{"formula": "trigonal PbTiI6", "sg": "P-3m1, #164", "xc": "DFT-r2SCAN", "magnetic moment per atom [μB/atom]": 0.00}
{"formula": "triclinic PdInF6", "sg": "P-1, #2", "xc": "DFT-r2SCAN", "atomic volume [Å³ per atom]": 13.6}
{"formula": "KCa(CO3)F", "sg": "P-6m2", "xc": "DFT-r2SCAN", "one-dimensional rms displacement of K atoms at 0 K [angstrom]": 0.060, "one-dimensional rms displacement of Ca atoms at 0 K [angstrom]": 0.049, "one-dimensional rms displacement of C atoms at 0 K [angstrom]": 0.054, "one-dimensional rms displacement of O atoms at 0 K [angstrom]": 0.068, "one-dimensional rms displacement of F atoms at 0 K [angstrom]": 0.077}
{"formula": "Sr2NCl", "sg": "R-3m", "case": "at 600 K", "xc": "DFT-r2SCAN", "lattice thermal conductivity along the a axis [W/m-K]": 2.4, "κ_lat (b axis) [W/m-K]": 2.4, "lattice thermal conductivity along [001] [W/m-K]": 1.2}
{"formula": "rhombohedral Sr2Cu6GaAl", "sg": "R-3m, #166", "xc": "DFT-r2SCAN", "⟨q_Bader⟩(Sr) [e]": 1.38, "⟨q_Bader⟩(Cu) [e]": -0.62, "⟨q_Bader⟩(Ga) [e]": -0.19, "⟨q_Bader⟩(Al) [e]": 1.13}
{"formula": "tetragonal Ti2IrPdCu2Al2", "sg": "P-4m2, #115", "xc": "DFT-r2SCAN", "remark": "metallic, and in good metals electrons carry most of the heat", "bulk modulus divided by modulus of rigidity": 3.39, "vl [km s⁻¹]": 5.38, "shear sound velocity [km s⁻¹]": 2.48, "Debye sound velocity vD [km s⁻¹]": 2.79, "θD [K]": 344, "minimum lattice thermal conductivity [W/m-K]": 0.99}
{"formula": "BeGeN2", "sg": "Pna21", "case": "Sb on Ge's site", "xc": "r2SCAN with HSE06 band edges", "remark": "further charges may be stable", "ZPL (h⁺ capture at q = -1) [eV]": 3.70, "relaxation energy E_rel (hole capture, initial charge -1) [eV]": 1.28, "mean phonon energy of the q → q + 1 hole-capture transition with q = -1 [meV]": 60, "lower bound to the Huang-Rhys S factor for hole capture at a centre in charge state -1": 21.5, "classical activation barrier to radiationless hole capture at a centre of charge -1 [eV]": 1.14, "emission peak energy for radiative hole capture in charge state -1 [eV]": 2.42}
{"formula": "orthorhombic LiGaSeS", "sg": "I2_12_12_1, #24", "case": "-1.5% biaxial strain in the (001) plane", "xc": "DFT-PBEsol", "static dielectric constant": 8.3}
{"formula": "FePt6Ga", "sg": "P4/mmm", "xc": "DFT-r2SCAN", "shortest Fe–Pt bond length [angstrom]": 2.74, "distance between nearest platinum atoms [angstrom]": 2.74, "shortest Pt–Ga bond length [angstrom]": 2.75}
{"formula": "monoclinic SrPd9Ga3", "sg": "C2/m, #12", "xc": "DFT-r2SCAN", "number of electrons in occupied 4d states per Pd atom": 9.4, "mean energy of the filled palladium 4d states measured from the Fermi level [eV]": -2.69, "number of electrons in occupied 4s states per Ga atom": 1.1, "mean energy of the filled gallium 4s states measured from the Fermi level [eV]": -7.03, "number of electrons in occupied 4p states per Ga atom": 2.1, "mean energy of the filled gallium 4p states measured from the Fermi level [eV]": -3.74}
{"formula": "rhombohedral Al4Sb3As", "sg": "R-3m, #166", "xc": "DFT-HSE06", "atomic volume [Å³ per atom]": 21.9}
{"formula": "monoclinic K2Sc2HfS6", "sg": "C2/m, #12", "xc": "DFT-r2SCAN", "E_coh (SOC) [eV atom⁻¹]": 5.04}
{"formula": "orthorhombic BaCaSn2O6", "sg": "Pmn2_1, #31", "xc": "r2SCAN+SOC", "hole-band spin splitting [meV]": 0.00, "magnitude of the conduction-band spin splitting [meV]": 0.00}
{"formula": "rhombohedral ZnAlAsSe", "sg": "R3m, #160", "xc": "Boltzmann equation in r2SCAN", "fraction of the phonon thermal conductivity carried by interband tunneling at 300 K (r2SCAN BTE) [%]": 0.32, "r2SCAN Boltzmann-transport lattice thermal conductivity anisotropy (highest/lowest direction) at 300 K": 1.21, "lattice thermal conductivity along the least conductive direction at 300 K (BTE, r2SCAN) [W/m-K]": 15.95, "r2SCAN Boltzmann-equation mean phonon linewidth relative to frequency at 300 K [%]": 0.68, "κl,avg (300 K, phonon BTE, r2SCAN) [W/m-K]": 18.17, "mean phonon thermal conductivity κph at 300 K and 20 nm grain size calculated with the r2SCAN functional [W/m-K]": 4.38}
{"formula": "orthorhombic MgB12C2", "case": "B monovacancy, site 8h at 0 0.09 0.68", "xc": "DFT-HSE06", "remark": "further charges may be stable", "double donor level (2+/+) above Ev [eV]": 0.37, "double donor level (2+/+) below Ec [eV]": 2.57, "donor level (+/0) above Ev [eV]": 0.87, "donor level (+/0) below Ec [eV]": 2.07, "acceptor level (0/-) above Ev [eV]": 1.78, "acceptor level (0/-) below Ec [eV]": 1.16}
{"formula": "CrNiAl12", "sg": "Amm2", "xc": "DFT-r2SCAN", "Fermi-level DOS projected onto Cr 3d orbitals (per eV per Cr atom)": 0.74, "Fermi-level DOS projected onto Ni 3d orbitals (per eV per Ni atom)": 0.25, "Fermi-level DOS projected onto Al 3p orbitals (per eV per Al atom)": 0.17}
{"formula": "tetragonal Ga4P2AsSb", "sg": "I-42m, #121", "xc": "PET-OMAD-S (machine-learned potential)", "lowest zone-center optical phonon frequency (negative if imaginary) [cm-1]": 80.37, "lattice thermal conductivity (κxx + κyy + κzz)/3 at 300 K [W/m-K]": 22.97, "κ_lat ⊥ c at 300 K [W/m-K]": 24.41, "c-axis lattice thermal conductivity at 300 K [W/m-K]": 20.09, "Tr(κL)/3 at 300 K with zero isotopic mass variance [W/m-K]": 23.43}
{"formula": "SrAl2O4", "sg": "P21", "xc": "DFT-r2SCAN", "hole effective mass at 5° from the normal to the ab plane [m₀]": 4.7, "m*h,b [m₀]": 6.5, "hole eff. mass (5° from a) [m₀]": 15}
{"formula": "triclinic BaAg2VSeS3", "sg": "P1, #1", "xc": "DFT-r2SCAN", "logarithmic derivative of the magnetic moment with respect to volume": -0.36, "bulk modulus [GPa]": 35.6}
{"formula": "hexagonal niobium monophosphide (NbP)", "sg": "P-6m2, #187", "experiment": "NbP (α): density 6.4 g/cm³ (X-ray)", "xc": "DFT-r2SCAN", "calculated density [g/cm³]": 6.42, "energy above the convex hull of competing phases [meV per atom]": 11, "crystal binding energy relative to isolated atoms [eV atom⁻¹]": 6.01, "density of states at the Fermi level [per eV per atom]": 0.19}
{"formula": "cubic Ba2PdTiO6", "sg": "Fm-3m, #225", "xc": "r2SCAN shifted to the HSE06 gap", "static refractive index n(0)": 2.64, "high-frequency dielectric constant ε∞": 6.99, "refractive index at a wavelength of 589 nm": 3.13, "direct optical absorption onset E_onset at 1 μm⁻¹ [eV]": 2.13, "theoretical offset of the absorption onset above the band gap [eV]": 0.04, "direct optical absorption onset E_onset at 10 μm⁻¹ [eV]": 2.48}
{"formula": "tetragonal Mg4InGa3", "sg": "P4/mmm, #123", "xc": "DFT-r2SCAN", "ρλ product along the least favorable axis [×10⁻¹⁶ Ω m²]": 9.50}
{"formula": "monoclinic Na2ZrTeO6", "sg": "P2_1/c, #14", "xc": "DFT-r2SCAN", "atomic volume [Å³ per atom]": 11.8}
{"formula": "amorphous WO3", "case": "holes trapped by the film itself, mean over sites", "xc": "DFT-HSE06", "remark": "this method missed its lab check; a learned potential made the glass; only 1 of 6 sites gave a value", "Et − EV, vertical transition +2 → +1 [eV]": 3.55, "vertical transition level (+2 → +1), depth below the conduction band minimum [eV]": 0.05}
{"formula": "monoclinic MgZn3O4", "sg": "Cm, #8", "case": "interstitial H", "xc": "DD-RSH-CAM", "donor level (+/0) above Ev [eV]": 4.68, "donor level (+/0) below Ec [eV]": 0.05, "acceptor level (0/-) above Ev [eV]": 4.69, "acceptor level (0/-) below Ec [eV]": 0.04}
{"formula": "orthorhombic LaPd4Au", "sg": "Cmmm, #65", "xc": "DFT-r2SCAN", "main component Vzz of the EFG tensor at La [×10²¹ V/m²]": 10.4, "η of the EFG at La": 0.21, "La quadrupolar coupling constant CQ (absolute value) [MHz]": 51.9, "highest pure quadrupole resonance frequency of lanthanum [MHz]": 11.1}
{"formula": "MgZn6Se5Te2", "sg": "R3m", "case": "neutral Zn vacancy (site 2 of 6), 42-atom cell", "xc": "DFT-r2SCAN", "remark": "doubtful", "M_tot per cell [μB]": 0.222, "maximum local spin moment [μB]": 0.042}
{"formula": "cubic CoPtZn2", "sg": "Fm-3m, #225", "xc": "DFT-r2SCAN", "shear modulus [GPa]": 54.2, "Young's modulus of elasticity [GPa]": 146, "Poisson coefficient": 0.35, "calculated density [g/cm³]": 12, "bulk modulus [GPa]": 161, "AU": 3.6}
{"formula": "trigonal WO2F", "sg": "P3_121, #152", "xc": "DFT-r2SCAN", "calculated density [g/cm³]": 6.77, "energy above the convex hull of competing phases [meV per atom]": -24, "crystal binding energy relative to isolated atoms [eV atom⁻¹]": 6.08, "density of states at the Fermi level [per eV per atom]": 0.30}
{"formula": "tetragonal Sm2Mo2O7", "sg": "I4_1/a, #88", "xc": "r2SCAN+U and HSE06", "static dielectric constant": 27.3}
{"formula": "hexagonal Ge3SiC4", "sg": "P-6m2, #187", "case": "-2% uniaxial strain along [11-20]", "xc": "r2SCAN+rVV10", "mean strain normal to the load axis [%]": 0.365}
{"formula": "monoclinic InGa3N4", "sg": "Cm, #8", "xc": "DFT-r2SCAN", "slope of the VB edge energy vs. temperature at T = 300 K in a fixed cell [meV/K]": 0.15, "zero-point shift ΔE_VBM without lattice expansion [meV]": 93, "valence band edge shift at 300 K (fixed lattice) [meV]": 118}